{"formula": "rock-salt CaS", "sg": "Fm-3m", "case": "+2% uniaxial strain along [001]", "xc": "PBE0@PBE", "calculated direct band gap [eV]": 5.101, "experiment": "unstrained CaS (NaCl type, Fm-3m): smallest direct gap = 5.34 eV (single crystal, 2 K, direct gap at X point)"}